Calculated properties

With DFT-HSE06, we obtain for V5Te8 (space group C2/m) a magnetic moment of 9.16 μB per formula unit. With r2SCAN+rVV10, we obtain for MnCrGe2 (space group Fm-3m) (remark: another spin order may be lower) a magnetic moment of 2.86 μB per formula unit. With DFT-PBE, we obtain for Nb6C3Te5 (space group Cm) a magnetic moment of 0.00 μB per formula unit. Calculations on FrGaF4 (space group I41/a) with DFT-r2SCAN yield a magnetic moment of 0.00 μB per formula unit. Calculations on FePdTe4 (space group P2/m) with r2SCAN+rVV10 yield a magnetic moment of 0.00 μB per formula unit. Calculations on Fe5SiC (space group Cmc21) with DFT-r2SCAN yield a magnetic moment of 11.55 μB per formula unit. With HSE06+D3, we obtain for titanium dibromide (space group P6_3/mmc) a magnetic moment of 0.00 μB per formula unit. With r2SCAN+D4, we obtain for IrTeBr (space group P21/m) a magnetic moment of 0.00 μB per formula unit. Calculations on KMnSe2 (space group I-4m2) with DFT-r2SCAN yield a magnetic moment of 4.0 μB per formula unit. With DFT-r2SCAN, we obtain for BeP2O4F4 (space group C2/c) a magnetic moment of 0.00 μB per formula unit. With DFT-r2SCAN, we obtain for Mg3OsH6 (space group Cmc2_1) a magnetic moment of 0.00 μB per formula unit. With r2SCAN+rVV10, we obtain for GeTeS (space group P-3m1) a magnetic moment of 0.00 μB per formula unit. Calculations on LiCaAs (space group P6_3/mmc) with DFT-r2SCAN yield a magnetic moment of 0.00 μB per formula unit. Calculations on cesium cobaltinitrite (space group Fm-3) with r2SCAN+rVV10 yield a magnetic moment of 0.00 μB per formula unit. Calculations on GdAlO3 (space group Pm-3m) with DFT-r2SCAN yield a magnetic moment of 0.00 μB per formula unit. With DFT-r2SCAN, we obtain for Ta2WCN2 (space group Amm2) a magnetic moment of 0.00 μB per formula unit. With DFT-r2SCAN, we obtain for H2NiO2 (space group P-3m1) (remark: other calculations of this phase find no net moment) a magnetic moment of 2.0 μB per formula unit. Calculations on NaMg2Zr5N4 (space group P-3m1) with DFT-r2SCAN yield a magnetic moment of 0.00 μB per formula unit. With DFT-r2SCAN, we obtain for Ir2Ni (space group P-3m1) (remark: other calculations of this phase find no net moment) a magnetic moment of 0.59 μB per formula unit. With DFT-r2SCAN, we obtain for hexagonal MnNiGa a magnetic moment of 4.0 μB per formula unit. Calculations on strontium oxide (space group R-3m) with DFT-r2SCAN yield a magnetic moment of 0.00 μB per formula unit. Calculations on LiSi (space group P4/mmm) with DFT-r2SCAN yield a magnetic moment of 0.00 μB per formula unit. Calculations on BaCaGa4O8 (space group P-31m) with HSEsol yield a magnetic moment of 0.00 μB per formula unit. Calculations on ZrTi2O5 (space group C2/c) with r2SCAN+U yield a magnetic moment of 0.00 μB per formula unit.